Computed values

DFT-PBEsol predicts that PtReTe₄ (P2/m, no. 10) (remark: another spin order may be lower) has a total spin moment per formula unit of 0.59 μB. DFT-r2SCAN predicts that CsK3Lu4Hf4O16 (P-1) has a total spin moment per formula unit of 0.00 μB. DFT-r2SCAN predicts that CrRuFeAl (F-43m) (remark: another spin order may be lower) has a total spin moment per formula unit of 3.02 μB. DFT-r2SCAN predicts that Ce₃Pu₂TaN₆ (C2/m, no. 12) has a total spin moment per formula unit of 0.28 μB. PBEsol+SOC predicts that MnRh₂Ga (Fm-3m, no. 225) (remark: other calculations of this phase find no net moment) has a total spin moment per formula unit of 4.10 μB. DFT-r2SCAN predicts that Y3RhO (I4/mcm) has a total spin moment per formula unit of 0.00 μB. r²SCAN+rVV10 gives SrCaBrClF₂ (P4mm, no. 99) a total spin moment per formula unit of 0.00 μB. DFT-r2SCAN predicts that SrLaMnTaO6 (Pc) has a total spin moment per formula unit of 0.00 μB. DFT-r2SCAN gives Co₂GeSi (P2₁, no. 4) a total spin moment per formula unit of 0.00 μB. RPBE gives VO (I4/mmm, no. 139) a total spin moment per formula unit of 0.00 μB. HSE06+D3 gives BiSbS₃ (Pnma, no. 62) a total spin moment per formula unit of 0.00 μB. DFT-r2SCAN predicts that Cd4Te3S (P3m1) has a total spin moment per formula unit of 0.00 μB. DFT-r2SCAN predicts that Ca3Y7Si6 (P-62m) has a total spin moment per formula unit of 0.93 μB. DFT (LDA) gives O3-NaVO₂ (remark: not the ground state) a total spin moment per formula unit of 1.97 μB. DFT-r2SCAN predicts that Sr2ScGaO5 (Ima2) has a total spin moment per formula unit of 0.00 μB. r²SCAN+D4 gives Li3AlSiO5 (P21) a total spin moment per formula unit of 0.00 μB. DFT-r2SCAN predicts that InTa4Te8 (R3m) (remark: the magnetic order is undecided) has a total spin moment per formula unit of 1.00 μB. PBEsol+SOC predicts that PuSi (F-43m, no. 216) (remark: not the ground state) has a total spin moment per formula unit of 4.49 μB. PBE+U gives Ba₃CoCrO₆ (R-3c, no. 167) (remark: another spin order may be lower) a total spin moment per formula unit of 3.00 μB. DFT-PBE predicts that Ni₃Pt₂Be₂ (I4/mmm, no. 139) has a total spin moment per formula unit of 0.00 μB. r²SCAN+rVV10 gives TlFe₃Te₃ (P6₃/m, no. 176) a total spin moment per formula unit of 7.1 μB. HSE06+D3 gives beta-As₂Te₃ (R-3m, no. 166) a total spin moment per formula unit of 0.00 μB. AM05 predicts that MnTe (P6₃/mmc, no. 194) has a total spin moment per formula unit of 0.00 μB. DFT-r2SCAN predicts that Ag₂ZnSiO₄ (Pc, no. 7) has a total spin moment per formula unit of 0.00 μB. DFT-PBE predicts that Mn6FePd (Pm-3) (remark: not the ground state) has a total spin moment per formula unit of 4.89 μB. DFT-r2SCAN predicts that Te2SeO7 (Pmn21) has a total spin moment per formula unit of 0.00 μB. DFT-r2SCAN predicts that Fr₄NpF₁₀ (I4/m, no. 87) has a total spin moment per formula unit of 1.00 μB. DFT-HSE06 predicts that CaSnGeO₅ (C2/c, no. 15) has a total spin moment per formula unit of 0.00 μB. DFT-r2SCAN gives MgZnTeSe (P3m1, no. 156) a total spin moment per formula unit of 0.00 μB. PBEsol+U predicts that MnSO₄ (Cmcm, no. 63) (remark: other calculations of this phase find no net moment) has a total spin moment per formula unit of 5.00 μB. DFT-PBEsol predicts that Hf₃Zr₂TiC₄N₂ (P2₁/m, no. 11) has a total spin moment per formula unit of 0.00 μB. r²SCAN+U+rVV10 gives Ba₂CrCl₆ (P2₁/c, no. 14) a total spin moment per formula unit of 4.00 μB.